When La2YInO6 (P21/c) is calculated with DFT-r2SCAN, the G-modulus is 62.9 GPa, the E is 166 GPa, the Poisson ratio is 0.32, the crystallographic density Dx is 6.54 g/cm^3, the bulk modulus B is 150 GPa and the universal anisotropy index (5G_V/GR + KV/KR − 6) is 0.11.
We ran DFT-r2SCAN on Tm3Bi13O24 (P1) and found that its G-modulus is 39 GPa and its E is 98 GPa.
We ran r2SCAN+U on Mn2SnF6 (P-31m) and found that its G-modulus is 19.7 GPa, its E is 53.8 GPa, its Poisson ratio is 0.36, its crystallographic density Dx is 4.20 g/cm^3, its bulk modulus B is 60.9 GPa and its universal anisotropy index (5G_V/GR + KV/KR − 6) is 1.4.
When BaSnSb2 (Pnma) is calculated with r2SCAN+rVV10, the G-modulus is 15 GPa and the E is 39 GPa.